Simulation summary

## PtTiSe4 [P2/m, #10]
r2SCAN+rVV10 results
cell volume V (6 atoms): 132.8 Å³

## Zr3Ga [Pmmn, #59]
DFT (LDA) results
cell volume V (Z = 2): 156.6 Å³

## B2 AuMg [Pm-3m, #221]
SCAN results
unit cell volume: 33.65 Å³
number of atoms in the cell: 2

## Cd4SSe3 [Amm2, #38]
DFT-r2SCAN results
unit cell volume (16 atoms): 448.2 Å³
volume per atom: 28.01 Å³

## B3AsO6 [C2, #5]
DFT-r2SCAN results
unit cell volume: 214.8 Å³
number of formula units Z: 2

## Sr4ZnHg3O8 [R-3m]
DFT-r2SCAN results
volume of the unit cell (hexagonal axes): 963.4 Å³
number of formula units Z: 3

## Cs2TlCd2Cl7 [I4/mmm, #139]
r2SCAN+rVV10 results
conventional cell volume (Z = 2): 726.2 Å³

## GaSbAs2 [R-3m, #166]
DFT-PBEsol results
unit cell volume (hexagonal axes, 12 atoms): 253.7 Å³